Calculations on Ag<sub>4</sub>P<sub>2</sub>S<sub>7</sub> [C2/c, no. 15] with r2SCAN meta-GGA yield an optical dielectric constant of 6.17, a lattice contribution to the permittivity ε<sub>latt</sub> of 3.64, a refractive index of 2.48, a linear birefringence of 0.121, a reflectance R (hν < E<sub>g</sub>) of 0.182 and an electronic contribution to the polarizability of 42.1 Å³ per formula unit.
With r2SCAN+rVV10, we obtain for CdBeS<sub>2</sub> (cadmium beryllium sulfide) [Pna2<sub>1</sub>, no. 33] a mean atomic volume of 19 Å^3/atom.